Calculated properties

With HISS, we obtain for In7N2P4As (R3m) (-0.75% uniaxial strain along [11-20]) a volume of 22.4 Å³/atom.
With DFT-r2SCAN, we obtain for CuSbSe (Pmn21) a volume of 21.4 Å³/atom.
With PBE+D3, we obtain for Ce3Ga3Ge2O10S3 (P-62c) a volume of 15.7 Å³/atom.
Calculations on MnGa4 (Im-3m) with r²SCANh yield a volume of 17.5 Å³/atom.
Calculations on Mg3Cd5SbN (P4mm) with DFT-r2SCAN yield a volume of 19.2 Å³/atom.
With DFT-r2SCAN, we obtain for TaNiIrAl (I-4m2) a volume of 14.3 Å³/atom.
Calculations on Fr2CaZnI6 (P-3m1) with PET-MAD-S 1.6 (machine-learned potential) yield a volume of 43.5 Å³/atom.
With PET-MAD-S 1.6 (machine-learned potential), we obtain for Y3PtPd2Sn3 (P-62m) a volume of 21.8 Å³/atom.
Calculations on La8As5S3 (R-3m) with r²SCAN+rVV10 yield a volume of 27.9 Å³/atom.
With DFT-r2SCAN, we obtain for RbFeF6 (R-3) a volume of 14.6 Å³/atom.
Calculations on Y2MnRh4Ge3 (P-4m2) with DFT-r2SCAN yield a volume of 17.5 Å³/atom.
With DFT-PBEsol, we obtain for CoPdGe4 (R-3m) (-3% biaxial strain in the (0001) plane) a volume of 15.9 Å³/atom.
Calculations on SrCu2Ge (P63/mmc) with DFT-r2SCAN yield a volume of 20.3 Å³/atom.
Calculations on a random solid solution of CdSTe (90% Te) (P63mc) with r²SCAN+rVV10 yield a volume of 33.5 Å³/atom.
Calculations on Ca2PbSiN4 (I-42m) with DFT-r2SCAN yield a volume of 15.1 Å³/atom.
With vdW-DF-C09, we obtain for TaIr3Ga2 (P4/mmm) (at 5 GPa) a volume of 14.3 Å³/atom.